DFT results

When a-Si-Al-O-N (cation ratio Si:Al = 87:13, N/(N+O) = 0.22) is calculated with r2SCAN+rVV10 (remark: a learned potential made the glass), the harmonic heat capacity (500 K) is 0.971 J/(g K) and the harmonic heat capacity (600 K) is 1.04 J/(g K).
We ran PET-OMAD-S (machine-learned potential) on GaBP2 (Cm, monoclinic) and found that its shear modulus (Hill average) is 73.73 GPa, its Young's modulus (Hill average) is 181.7 GPa, its highest zone-centre vibration of the computed cell is 705.3 cm⁻¹, its energy of mixing from BP and GaP in the P63mc structure is 202.0 meV/atom, its Poisson's ratio (Hill average) is 0.232 and its Vickers hardness (empirical estimate) is 11.13 GPa.
We ran revTPSS on intermetallic MgHf2Sn (P4/mmm, tetragonal) and found that its theoretical band gap is 0.00 eV.
When C11H12N4S2 (P-1, triclinic) is calculated with r2SCAN+SOC, the valence spin splitting is 0.00 meV, the valence spin splitting coefficient α is 0.00 eV Å, the conduction spin splitting is 0.00 meV and the conduction spin splitting coefficient α is 0.00 eV Å.
When Fm-3m YH2(111)/P-3m1 La2O2S(0001) is calculated with r2SCAN+rVV10, the shortest distance across is 2.23 Å and the interface dipole is 0.972 eV.
We ran r2SCAN+rVV10 on Cmcm ZrGe2(010)/Fd-3m TiW(110) [bcc (110)] and found that its work of separation is 4.06 J/m², its shortest distance across is 2.52 Å and its contact potential is 0.66 eV.
When intermetallic BaMg4In (Cmcm, orthorhombic) is calculated with r2SCAN, the interband ε2 (0.5 eV) is 58, the interband ε2 (0.75 eV) is 40, the interband ε2 (1 eV) is 36, the interband ε2 (1.25 eV) is 25, the interband ε2 (1.5 eV) is 22 and the interband ε2 (2 eV) is 22.
When BaCaBe2(BO3)2F2 (P-3c1, trigonal) is calculated with r2SCAN shifted to the HSE06 gap, the refractive index at long wavelengths is 1.64, the electronic permittivity is 2.67, the refractive index at 589 nm is 1.65, the birefringence at long wavelengths is 0.032, the birefringence at 589 nm is 0.033 and the Abbe number is 79.
When Pnma TiSi(001)/P63/mmc MnTe(11-20) is calculated with r2SCAN+rVV10, the shortest distance across is 2.61 Å and the interface dipole is -0.64 eV.
When scandium oxide (Sc2O3) (Pbca, orthorhombic) is calculated with GW (G0W0 from r2SCAN), the theoretical band gap is 6.24 eV. When Sc2O3 (cubic, Ia-3) is measured, the band gap is 6.0 eV.
When a vacancy on the Si sublattice in ZnSiAsP (I212121, orthorhombic) is calculated with HSE06 (remark: further charges may be stable), the transition level above valence band (-2/-3) is 1.61 eV and the transition level below conduction band (-2/-3) is 0.21 eV.
When KBrO4 (Pnma, orthorhombic) is calculated with r2SCAN+SOC, the valence spin splitting is 0.00 meV, the valence spin splitting coefficient α is 0.00 eV Å, the conduction spin splitting is 0.00 meV and the conduction spin splitting coefficient α is 0.00 eV Å.